Calculated properties

Calculations on the (10-11) face of 9R-cesium nickel fluoride (outermost layer CsF, subsurface Cs, from the bulk band edges) with r²SCAN+U yield a surface electron affinity of 0.78 eV. Calculations on the (001) surface of Ba2CoSi2O7 (P-421m) (ending in 2 Ba over 2 O, from the bulk band edges) with r²SCAN+U yield a surface electron affinity of -1.76 eV. With r²SCAN+rVV10, we obtain for the (130) face of BaCaMnTe3 (Cmcm) (outermost layer Mn, subsurface Ba, from the bulk band edges) a surface electron affinity of 2.91 eV. Calculations on the (10-1) face of Sb3AsTe6 (P2_1/m) (outermost layer Te, subsurface Sb, from the bulk band edges) with r²SCAN+rVV10 yield a surface electron affinity of 4.66 eV. With DFT-HSE06, we obtain for the (100) surface of TlBF4 (Pnma) (ending in F (out of BF3) over BF2 (out of BF3), TlF, TlF, BF3, BF3 and TlF, from the bulk band edges) a surface electron affinity of 2.50 eV. With r²SCAN+D3(BJ), we obtain for the (11-20) face of LiNbO3-type magnesium titanate (R3c) (d_slab = 7.6 Å) a surface electron affinity of 3.81 eV. With DFT-HSE06, we obtain for the (210) surface of rock-salt ZnO (Fm-3m) (ending in ZnO over ZnO, from the bulk band edges) a surface electron affinity of 3.33 eV. Experimentally, ZnO (P63mc) has a surface electron affinity of 4.2 eV (approximate value). With DFT-HSE06, we obtain for the (100) surface of CaFe2O4 (Pnma) (ending in Ca over O, from the bulk band edges) a surface electron affinity of 2.39 eV.